r2SCAN+rVV10 run on SrCuSb (P-6m2) finished: average volume of strontium atoms by Bader partitioning = 20.1 Å^3, average volume of copper atoms by Bader partitioning = 21.1 Å^3, average volume of antimony atoms by Bader partitioning = 36.6 Å^3